Q: What does r²SCAN give for MoWTa3 (C2/m)?
A: The nearest neighbours (W–W) is 2.68 Å and the nearest neighbours (Ta–Mo) is 2.71 Å.

Task: estimate the r2SCAN+SOC result for WO3N2H4 (P3_221).
Answer: valence spin splitting 11 meV, valence spin splitting coefficient α 0.09 eV Å and conduction spin splitting 240 meV

Q: What does r²SCAN give for Rh4CrMo (Amm2)?
A: The elastic constant (C44) is 119 GPa, the elastic constant (C55) is 92.4 GPa and the elastic constant (C66) is 116 GPa.

Q: What does r2SCAN+U give for CoCu6F12 (P-1)?
A: The formation energy is -1.77 eV/atom.

Task: estimate the r²SCAN result for BiSn4Pd3Sr2 (P-4m2).
Answer: nearest neighbours (Pd–Sn) 2.61 Å, nearest neighbours (Sn–Bi) 2.95 Å and nearest neighbours (Sr–Sn) 3.52 Å

Task: estimate the r2SCAN with HSE06 band edges result for substitutional Mg on the In site in double perovskite InBa2SbO6 (remark: further charges may be stable).
Answer: zero phonon line (electron capture at charge 0) 1.89 eV, relaxation energy (electron capture at charge 0) 0.91 eV, mean phonon energy (electron capture at charge 0) 52 meV, lower bound on the Huang Rhys factor (electron capture at charge 0) 17.4, classical barrier to nonradiative capture (electron capture at charge 0) 0.26 eV and emission peak if radiative (electron capture at charge 0) 0.97 eV

Task: estimate the r2SCAN+rVV10 result for C6H14AgClN2O4 (P2_1/m).
Answer: electron effective mass 1.50 m_e

Q: What does r2SCAN+rVV10 give for HfS2 on GeSe (remark: unreliable, as it has next to no gap)?
A: The binding energy is 17.39 meV/Å², the spacing is 3.231 Å and the interface dipole is 0.228 eV.